First-principles data

compound & space group & method & result \\
\hline
KLaSe4 & P4/nbm & r²SCAN+rVV10 & avg. Bader charge (K) 0.81 e; avg. Bader charge (La) 1.81 e; avg. Bader charge (Se) -0.66 e \\
K4AtBr3 & Cmmm & r²SCAN+rVV10 & avg. Bader charge (K) 0.83 e; avg. Bader charge (At) -0.78 e; avg. Bader charge (Br) -0.85 e \\
CuCoMnTe3 (copper cobalt manganese telluride) & P21/m & r²SCAN+rVV10 & avg. Bader charge (Cu) 0.15 e; avg. Bader charge (Co) 0.14 e; avg. Bader charge (Mn) 0.85 e; avg. Bader charge (Te) -0.38 e \\
ZrIrPt2 intermetallic & P4/mmm & DFT (r2SCAN) & avg. Bader charge (Zr) 1.92 e; avg. Bader charge (Ir) -0.60 e; avg. Bader charge (Pt) -0.66 e \\
BaSc2Se4 (barium scandium selenide) & Cmcm & r²SCAN+rVV10 & avg. Bader charge (Ba) 1.43 e; avg. Bader charge (Sc) 1.81 e; avg. Bader charge (Se) -1.26 e \\
CsLaMgI6 (cesium lanthanum magnesium iodide) & P312 & r²SCAN+rVV10 & avg. Bader charge (Cs) 0.84 e; avg. Bader charge (La) 1.90 e; avg. Bader charge (Mg) 1.68 e; avg. Bader charge (I) -0.74 e \\
Hf2ZrFe3 & P4/mmm & DFT (r2SCAN) & avg. Bader charge (Hf) 1.26 e; avg. Bader charge (Zr) 1.26 e; avg. Bader charge (Fe) -1.26 e \\
Cs4CaNp3O12 (cesium calcium neptunium oxide) & Im-3m & r²SCAN+U & avg. Bader charge (Cs) 0.84 e; avg. Bader charge (Ca) 1.66 e; avg. Bader charge (Np) 2.81 e; avg. Bader charge (O) -1.12 e \\